Simulation summary

formula; symmetry; theory; DOS(EF) [per eV per atom]
PtAgAu4; Cmmm, no. 65; r2SCAN; 0.26
Sr3La4Se8; C2/m, no. 12; r²SCAN+rVV10; 0.31
UCu2As2; P-3m1, no. 164; r2SCAN; 0.38
La2Au2Zn; C2/m, no. 12; r2SCAN; 0.87
SrY2S3; Immm, no. 71; r2SCAN; 0.35
ScPd2Ge3; I4/mmm, no. 139; r2SCAN; 0.44
Er4Os7Ge6; Im-3m; r2SCAN; 0.88
Sr3Au2In9; Immm; r2SCAN; 0.32
Mg4CuAu2; R-3m, no. 166; r2SCAN; 0.28
ZrGa3; I4/mmm; r2SCAN; 0.26
Fe3Pd2Pt; Cmmm, no. 65; r2SCAN; 0.60
SrCaInAl; F-43m, no. 216; r2SCAN; 0.50
Ca5Mg4In4; I4/m, no. 87; r2SCAN; 0.57
Ti6NbPd5; Immm, no. 71; r2SCAN; 1.04
AgIn2Sn; P-3m1; r2SCAN; 0.43
YMgGa4; P-6m2; r2SCAN; 0.26
TiPdCuAu; I-4m2, no. 119; r2SCAN; 0.50
Ba3Ag8Zn3; Immm, no. 71; r2SCAN; 0.38
Sr2ZnGa; P4/mmm, no. 123; r2SCAN; 0.65
SrPdAu4In; I-4m2; r2SCAN; 0.44
Ca2Co2AlC; Immm, no. 71; r2SCAN; 0.49
YMg2S3; P-3m1; r2SCAN; 0.21
LaSc2MgPt2; P-3m1, no. 164; r2SCAN; 0.76
CuTi5S10; P-1, no. 2; r2SCAN; 0.37